DFT results

Crystal; Symmetry; Method; Result
MoGaAl; P-1; r²SCAN; cell volume (Z = 2) 91.20 Å³
InGaN2; P-4m2; PBE; cell volume V (4 atoms) 55.79 Å³
CaZrNi2Sb2; R3m; PBEsol; cell volume (hexagonal axes, 18 atoms) 354.8 Å³
YCuS2; P-421m; WC; "unit cell volume (Z = 2) 158.6 Å³; volume per atom 19.83 Å³"
InAlAsN; Pmm2; PBE; volume of the unit cell (Z = 1) 75.40 Å³
Sr4Mn4O11; Cm; r2SCAN+U; "unit cell volume 472.3 Å³; number of formula units Z 2"
MoSe2; R3m; HSE06+D3; "conventional cell volume (hexagonal axes) 169.4 Å³; number of formula units Z 3"
Ca2Pt7Si12; P-3; r²SCAN; volume of the conventional unit cell (21 atoms) 341.2 Å³
LuInTe2; R-3m; r2SCAN+rVV10; "unit cell volume (hexagonal axes) 389.2 Å³; number of atoms in the cell 12"
SnPbHgO2Cl2; Cm; MACE-MPA-0 (machine-learned potential); "conventional cell volume 318.8 Å³; number of atoms in the cell 14"
HgBeTe2; I-42d; r2SCAN+rVV10; unit-cell volume (16 atoms) 443.0 Å³
Ag2MnSnS4; I-42m; r²SCAN; unit-cell volume (16 atoms) 377.3 Å³
Cr2Ru3Al; P4/mmm; PBEsol; "conventional cell volume 76.77 Å³; number of atoms in the cell 6; volume per atom 12.80 Å³"
Zn3S2Se; Cm; Stillinger-Weber (force field); "volume of the unit cell 503.3 Å³; number of atoms in the cell 24"
Be2Ru; P63/mmc; PET-OMAD-S (machine-learned potential); "cell volume V 112.3 Å³; number of formula units Z 4"
MnBe2; P63/mmc; r²SCAN; "volume of the unit cell (Z = 4) 112.1 Å³; volume per atom 9.340 Å³"
Sn2SSeTe2; C2/m; SevenNet-0 (machine-learned potential); "conventional cell volume 726.1 Å³; number of formula units Z 4"
Rb5TeCl3; R3m; r2SCAN+rVV10; unit cell volume (hexagonal axes, 27 atoms) 1003 Å³
MgBeGe2P4; I-4; HSE06; cell volume V (Z = 2) 313.6 Å³
Au3I2ClBr6; C2/m; PBEsol; volume of the unit cell (Z = 2) 730.4 Å³
InAlPSb; Pmm2; PBEsol; cell volume V (4 atoms) 107.9 Å³
ZnPtNi2N; P4/mmm; LDA; "unit cell volume 54.51 Å³; number of formula units Z 1"
ZrVC2; P4/mmm; SevenNet-l3i5 (machine-learned potential); "cell volume 45.12 Å³; number of atoms in the cell 4"
SiGe; Amm2; MACE-MPA-0 (machine-learned potential); unit-cell volume (16 atoms) 347.3 Å³